| Formula | Symmetry | Method | Remark | Result |
|---|---|---|---|---|
| rhombohedral CrBr₃ | - | BLYP | it relaxed far from the starting structure; the highest of several in any direction | LO phonon at Γ 278 cm⁻¹ |
| Pd₁₂Cu₆Ga | R3̄ | r²SCAN | - | field gradient Vzz (Cu) -0.67 ×10²¹ V/m²; field gradient's asymmetry (Cu) 0.95; quadrupole coupling size (Cu) 3.57 MHz; highest NQR line (Cu) 2.04 MHz; field gradient Vzz (Ga) -0.03 ×10²¹ V/m² |
| LaCu₂Si₂ | I4/mmm | r²SCAN | - | vibrational free energy (50 K) 36 meV/atom; vibrational free energy (100 K) 33 meV/atom; vibrational free energy (200 K) 16 meV/atom; vibrational free energy (298 K) -11 meV/atom; vibrational free energy (600 K) -135 meV/atom; vibrational free energy (1000 K) -359 meV/atom |
| Cd₃Zn₂TeSe₄ | Imm2 | r²SCAN + spin-orbit coupling | The undoped crystal's own electrons and holes change the coefficient by 10 μV/K or more up to 10¹⁸ per cm³ at 900 K, and the second set's often at heavier doping and lower temperature too. Those values hang on the gap, and on giving electrons and holes the same relaxation time. r2SCAN usually makes a gap too narrow. HSE06 gives these bands a gap of 1.21 eV | undoped conductivity over relaxation time (600 K) 0.0017 ×10¹⁸ per Ω m s; undoped conductivity over relaxation time (900 K) 0.038 ×10¹⁸ per Ω m s |
| A15 Mo₃Ge | - | HSE06 | - | bulk modulus 268 GPa |
| CrB-type ScSi | Cmcm | AM05 | - | volume 18 Å³ per atom |
| YAuZn₂Al | Imm2 | r²SCAN | - | states at the Fermi level per eV per atom of its element (Y 4d) 0.92; states at the Fermi level per eV per atom of its element (Au 5d) 0.085; states at the Fermi level per eV per atom of its element (Zn 3d) 0.012; states at the Fermi level per eV per atom of its element (Al 3p) 0.51 |
| NbPd₆Sn | P4/mmm | r²SCAN | - | reflectance (450 nm) 60 %; reflectance (550 nm) 65 %; reflectance (633 nm) 60 %; reflectance (650 nm) 60 % |
| Tm₆PuO₁₂ | R3̄ | r²SCAN | 4f levels left out | energy above hull 0.0 meV/atom; density 9.56 g/cm³; net moment without 4f moments 2 μB per formula unit |
| La2MoO6 | I-42m | r²SCAN | signs depend on the cell's orientation | Pockels coefficient (r41) 2.25 pm/V; Pockels coefficient (r63) 2.16 pm/V |
| P-3m1 PtSe2(0001) on Pna21 CdP2(100) | - | r²SCAN+rVV10 | - | shortest distance across 2.86 Å; interface dipole 0.32 eV |
| Ni4CuZn | Cmmm | r²SCAN | - | states at the Fermi level per eV per atom of its element (Ni 3d) 1.65; states at the Fermi level per eV per atom of its element (Cu 3d) 0.19; states at the Fermi level per eV per atom of its element (Zn 3d) 0.018 |